Simulation summary

| Crystal | Symmetry | Method | Result |
|---|---|---|---|
| Zn₂Si₂As₃P | C2 | HSE06 + SOC | undoped carriers of each sign (900 K) 1.2e+15 per cm³ |
| La₂O₄ | Amm2 | r2SCAN | non-polar reference's energy above the crystal 184 meV/atom |